crystal, space group, case, functional, result
Ba6Rh2Te, P-31m, -, DFT (r2SCAN), per-atom electron population of the occupied Te(5p) states 5.4; Te 5p-band center vs. E_F (occupied states) -3.02 eV
PdSbSe, P213, "neutral Se vacancy, Se-rich", DFT (r2SCAN), E_f (unrelaxed) 2.03 eV; change in total magnetic moment 0.0 μ_B
alpha-dinitrogen tetroxide, -, -, r2SCAN+rVV10, absolute value of eQV_zz/h at the oxygen nucleus 11.3 MHz; frequency of the uppermost O NQR line 3.12 MHz
CdSe, P3121, -, DFT (r2SCAN), lowest optical phonon frequency at Γ (imaginary shown as negative) 23.82 cm⁻¹
Ca2GeB2O7, P-421m, -, DFT (r2SCAN), convex hull distance ΔE_hull 0.0 meV/atom; cohesive energy per atom 6.14 eV atom⁻¹; D_calc 3.76 g cm⁻³
Ag3TeSe4, "Pm-3m, no. 221", C2/m order with 50% unlike pairs, PET-OMAD-S (machine-learned potential), B_0 83 GPa
TiNiRhSn, "I-4m2, no. 119", -, DFT (r2SCAN), Curie temperature 241 K; mean-field estimate of the ordering temperature 278 K; Θ_CW 278 K; magnon energy bandwidth 181 meV
SnSO4, Pnma, holes, r2SCAN+SOC, peak τ-scaled power factor σS²/τ at 600 K 26 ×10¹⁰ W/(m K² s); peak τ-scaled power factor σS²/τ at 900 K 34 ×10¹⁰ W/(m K² s)
Sn9Si7, "P3m1, no. 156", at 4 GPa, HSEsol, DOS within ~0.4 eV of E_F 0.108 states/eV per atom
Ga6MoO12, "R-3, no. 148", -, DFT (r2SCAN), shear modulus of elasticity 88 GPa; E 234 GPa
Cs2Pr2NpSe6, "C2/m, no. 12", -, r2SCAN+rVV10, m_h* (∥ b) 1.9 mₑ; hole effective mass along a 5.4 mₑ
Y6GaS5, "C2/m, no. 12", -, DFT (r2SCAN), interband imaginary permittivity ε″ at 3 eV 5.6; interband imaginary permittivity ε″ at 5 eV 4.9